Computed values

At the DFT-HSE06 level, a Zn-on-Al antisite (ZnAl) in La3ZnAlS7 (space group P6_3) shows a (+1/-1) level relative to the valence band maximum of 0.59 eV and a (+1/-1) level's depth below the conduction band minimum of 2.72 eV.
According to DFT-r2SCAN, ordered ZnGa2.5Al0.5 (space group Immm) has a modulus of rigidity (G) of 9.2 GPa, an elastic modulus of 26.4 GPa, a Poisson's ratio of 0.43, a mass per unit volume of 6.35 g cm⁻³, a bulk modulus of elasticity of 66.3 GPa and an elastic anisotropy index Aᵁ of 1.7.
According to DFT-r2SCAN, BaPd(NO2)4·H2O (space group P21/c) has a hole effective mass along b of 5.5 mₑ, a hole eff. mass (2° from c) of 13 mₑ and a hole eff. mass (2° from bc-plane normal) of 36 mₑ.
According to DFT-r2SCAN, Ba2Ga5Sn3 (space group C2/c) has a ΔEf of -0.45 eV atom⁻¹.
According to DFT-r2SCAN, SrPt4In6 (space group I-42m) has a reflectance at 450 nm of 59 %, a reflectance at 550 nm of 55 %, a reflectance at 633 nm of 49 % and a reflectance at 650 nm of 48 %.
According to r2SCAN+rVV10, C23H13Cl2NO (space group P-1) has an electron effective mass of 4.80 mₑ.
According to DFT-r2SCAN, Ta4GeSiC2 (space group P-6m2) (remark: metallic, and in good metals electrons carry most of the heat) has an electronic thermal conductivity at 300 K from the Wiedemann–Franz law (PBEsol) of 42 W/(m·K), a bulk-to-shear modulus ratio of 1.98, a longitudinal wave speed cL of 5.52 km s⁻¹, a transverse acoustic velocity of 3.03 km s⁻¹, an average sound velocity of 3.38 km s⁻¹, a Debye characteristic temperature of 418 K and a κ_min of 1.1 W/(m·K).
According to DFT-r2SCAN, Sr2MgAu4Ga3 (space group P-4m2) has a plasma energy of 4.73 eV, a square root of the mean-square Fermi velocity of 5.89 ×10⁵ m/s, a product of electrical resistivity ρ and carrier mean free path λ of 14.1 ×10⁻¹⁶ Ω m², a lowest plasma frequency ωp of 3.86 eV, a maximum plasma frequency of 5.11 eV and a best-axis ρλ of 11.8 ×10⁻¹⁶ Ω m².
At the DFT-HSE06 level, CeCr6S8 (space group R-3) shows a calculated Eg of 0.55 eV.
According to DFT-r2SCAN, Sr2AlGe3 (space group Pnma) has a magnetic moment per atom of 0.00 Bohr magnetons per atom.
At the r2SCAN shifted to the HSE06 gap level, BaTiN2 (space group P4/nmm) shows an ordinary refractive index at 589 nm of 3.05 and a refractive index at 589 nm for light polarized along c of 2.91.
At the DFT-HSE06 level, SrPdCr2O8 (space group P-3) shows a clamped-ion dielectric permittivity ε(∞) of 4.44, an index of refraction (n) of 2.11, an optical anisotropy Δn of 0.187, a reflectance in the transparent region below the gap of 0.127 and an αe of 22.2 Å³ per formula unit.
At the r2SCAN+U level, Rb2UBrCl6 (space group P1) shows a fully spin-polarised energy range at the top of the valence band of 0.02 eV and an energy separation between the spin-up and spin-down conduction band minima of 0.49 eV.
At the DFT-HSE06 level, Nb2MoO8 (space group Cmm2) shows an onset of the high-absorption region (α ≥ 10/μm) of 3.766 eV, an optical reflectance for 589 nm light of 16.88 %, a 589 nm refractive index of 2.395, an imaginary part of the refractive index at 589 nm of 0.000, a 193 nm refractive index of 2.079 and an imaginary part of the refractive index at 193 nm of 1.537.
According to PET-OMat-S (machine-learned potential), Cr4Ir3Rh (space group I4/mmm) has a ΔEf of -0.16 eV atom⁻¹.
According to DFT-r2SCAN, BaAu2 (space group I4_1/amd) has an avg. Im ε_inter for λ from 800 to 2500 nm of 16.